Within r2SCAN with HSE06 band edges, interstitial O in Li2GeO3 (Cmc21) (in the growth that favours it most) is found to have a formation energy (E_F = E_g/2) of 3.10 eV. Within r2SCAN+rVV10, Sc4SBr6 (Pbam) is found to have an orbital-resolved DOS at E_F for Sc 3d (eV⁻¹ per Sc atom) of 0.78, an orbital-resolved DOS at E_F for S 3p (eV⁻¹ per S atom) of 0.020 and an orbital-resolved DOS at E_F for Br 4p (eV⁻¹ per Br atom) of 0.029. AlZnLa (Pnma, No. 62) was studied in DFT (r2SCAN), where its average atomic basin volume of lanthanum from Bader analysis equals 24.4 Å³, its average atomic basin volume of zinc from Bader analysis equals 23.3 Å³ and its average atomic basin volume of aluminum from Bader analysis equals 21.2 Å³. SnGa3In (P-1, No. 2) was studied in DFT (r2SCAN), where its worst-axis ρ_0λ equals 12.2 ×10⁻¹⁶ Ω m².